AuAgPt<sub>2</sub>Ba<sub>6</sub> in R3, #146 was studied in DFT (r2SCAN), where its DOS at E<sub>F</sub> equals 0.44 per eV per atom. Mg<sub>3</sub>TeO<sub>6</sub> in R3, #146 was studied in DFT (r2SCAN), where its total magnetic moment per atom equals 0.00 μB per atom. A neutral sulfur-site vacancy (V<sub>S</sub>) (site 3 of 4) in WNbTa<sub>2</sub>S<sub>8</sub> in P-6m2, #187 (36-atom cell) was studied in rVV10, where its mean density of states in a window of roughly ±0.4 eV centred on E<sub>F</sub> equals 0.485 states/eV per atom. orthorhombic AlGaN<sub>2</sub>(100) [wurtzite (11-20)] on top of orthorhombic MgTi<sub>2</sub>O<sub>5</sub>(001), coincidence cell 2 was studied in r2SCAN+rVV10, where its work of separation per unit area equals 1.48 J/m2, its shortest film–substrate distance equals 1.81 angstrom and its dipole-induced potential shift at the interface equals 2.37 eV. Within DFT (r2SCAN), GaZnPr in P6<sub>3</sub>/mmc, #194 is found to have a ρλ product along the least favorable axis of 43.4 ×10⁻¹⁶ Ω m². MgPtAu2 in P4/mmm was studied in DFT (r2SCAN), where its average volume per atom equals 16.4 Å³ per atom. Pt<sub>2</sub>PdRh in P4/mmm, #123 was studied in DFT (r2SCAN), where its Re ε<sub>r</sub> at 633 nm wavelength equals -23 and its optical dielectric constant (imaginary part, 633 nm) equals 25. Within r2SCAN+rVV10, francium gallium iodide (FrGa₃I₈) in C2/m is found to have a computed minimum direct energy gap of 2.28 eV, a computed band gap with SOC of 2.01 eV and a computed spin-orbit-corrected direct band-gap energy of 2.22 eV. Within DFT (r2SCAN), VCu<sub>2</sub>KS<sub>4</sub> in Ama2, #40 is found to have a peak center of the strongest Raman line of 400 cm^-1, a percentage of the total Raman spectral area in the strongest line of 34, a scattering efficiency of the most intense Raman band of 2200 ×10⁻⁹ per cm per sr, a Raman efficiency (total) of 6400 ×10⁻⁹ per cm per sr and an average electronic contribution to the dielectric constant of 5.59. SrRu2Sb2 in I4/mmm was studied in DFT (r2SCAN), where its mean imaginary part of the interband dielectric function from 800 to 2500 nm equals 16. Within DFT (r2SCAN), SrCaPd4In2 in P-6m2 is found to have a magnitude of the Ca quadrupole coupling constant of 2.45 MHz, a frequency of the uppermost Ca NQR line of 0.525 MHz, a principal EFG component V<sub>zz</sub> at the In site of 18.9 ×10²¹ V/m², an EFG asymmetry (In) of 0.00, a magnitude of the In quadrupole coupling constant of 352 MHz and a frequency of the uppermost In NQR line of 58.7 MHz. Nb<sub>2</sub>CoSr<sub>3</sub>O<sub>9</sub> in C2/m, #12 was studied in r2SCAN+U, where its magnitude of the Nb quadrupole coupling constant equals 8.31 MHz and its frequency of the uppermost Nb NQR line equals 1.37 MHz. Within DFT (r2SCAN), Sn<sub>7</sub>InBa<sub>2</sub> in P-4m2, #115 is found to have a shear modulus of 8.6 GPa, a modulus of elasticity of 24.1 GPa, a Poisson's ratio of 0.40, a density ρ of 6.24 g/cm^3, a B of 40.0 GPa and a universal elastic anisotropy index of 3.4. Within DFT (r2SCAN), GaRuCo<sub>2</sub>C in P4/mmm, #123 is found to have a DOS at E<sub>F</sub> of 0.33 per eV per atom. CsCu2Sc3Te6 in C2/m was studied in r2SCAN+rVV10, where its principal EFG component V<sub>zz</sub> at the Cs site equals 6.89 ×10²¹ V/m², its EFG asymmetry (Cs) equals 0.70, its magnitude of the Cs quadrupole coupling constant equals 0.572 MHz, its frequency of the uppermost Cs NQR line equals 0.116 MHz, its principal EFG component V<sub>zz</sub> at the Cu site equals 1.24 ×10²¹ V/m² and its EFG asymmetry (Cu) equals 0.70. Within r2SCAN+rVV10, AmKS<sub>2</sub> in R-3m, #166 is found to have a centre of gravity of the occupied S 3p states with respect to the Fermi energy of -2.57 eV.